r²SCAN run on AgCe2LiO2Te2 [P-4m2] finished: Ag 4d orbital occupancy per atom = 9.9, DOS-weighted average of E − E_VBM over occupied Ag 4d states = -5.16 eV, Ce 5d orbital occupancy per atom = 1.3, DOS-weighted average of E − E_VBM over occupied Ce 5d states = -4.70 eV, Ce 4f orbital occupancy per atom = 1.2, DOS-weighted average of E − E_VBM over occupied Ce 4f states = -0.45 eV
r²SCAN run on AlZn2AuY [Imm2] finished: Al 3p orbital occupancy per atom = 3.0, E_F-referenced center of mass of the occupied Al 3p partial DOS = -3.11 eV
r²SCAN run on Sn2PtNi5 [I4/mmm] finished: Sn 5p orbital occupancy per atom = 2.9, E_F-referenced center of mass of the occupied Sn 5p partial DOS = -4.64 eV
r²SCAN run on GaLiNa2P2 [Cmce] finished: Ga 4s orbital occupancy per atom = 1.0, DOS-weighted average of E − E_VBM over occupied Ga 4s states = -7.12 eV, Ga 4p orbital occupancy per atom = 2.0, P 3p orbital occupancy per atom = 4.3, DOS-weighted average of E − E_VBM over occupied P 3p states = -1.94 eV
r²SCAN+rVV10 run on ZrNa2Sb2Se6 [C2/m] finished: Zr 4d orbital occupancy per atom = 2.6, Sb 5s orbital occupancy per atom = 1.9, DOS-weighted average of E − E_VBM over occupied Sb 5s states = -8.43 eV, Sb 5p orbital occupancy per atom = 2.4, Se 4p orbital occupancy per atom = 4.7, DOS-weighted average of E − E_VBM over occupied Se 4p states = -2.78 eV
r²SCAN+rVV10 run on Co(BrO4)2·6H2O [P-3m1] finished: Co 3d orbital occupancy per atom = 7.2, DOS-weighted average of E − E_VBM over occupied Co 3d states = -1.61 eV, H 1s orbital occupancy per atom = 0.3, DOS-weighted average of E − E_VBM over occupied H 1s states = -8.89 eV, Br 4p orbital occupancy per atom = 1.7, DOS-weighted average of E − E_VBM over occupied Br 4p states = -8.88 eV
r²SCAN run on Sc3SiN [Cmcm] finished: Sc 3d orbital occupancy per atom = 1.8, E_F-referenced center of mass of the occupied Sc 3d partial DOS = -2.11 eV, Si 3p orbital occupancy per atom = 3.3, E_F-referenced center of mass of the occupied Si 3p partial DOS = -2.53 eV, N 2p orbital occupancy per atom = 4.2, E_F-referenced center of mass of the occupied N 2p partial DOS = -4.09 eV
r²SCAN run on PaAcSr2N4 [P2/m] finished: Pa 5f orbital occupancy per atom = 1.5, DOS-weighted average of E − E_VBM over occupied Pa 5f states = -1.26 eV, N 2p orbital occupancy per atom = 4.1, DOS-weighted average of E − E_VBM over occupied N 2p states = -1.55 eV